According to revPBE, rock-salt LuS (space group Fm-3m) has a volume of the conventional unit cell (Z = 4) of 156.9 Å³.
According to PET-OMat-S (machine-learned potential), WTiCP (space group #160) has a volume of the conventional unit cell (hexagonal axes) of 154.5 Å³ and a number of atoms in the cell of 12.
According to SCAN, Mg2Zn2SSe3 (space group P3m1) has a volume of the conventional unit cell of 187.3 Å³ and a number of formula units Z of 1.
According to PET-MAD-S 1.6 (machine-learned potential), CaHfN2 (space group P4/nmm) has a volume of the conventional unit cell (8 atoms) of 126.2 Å³.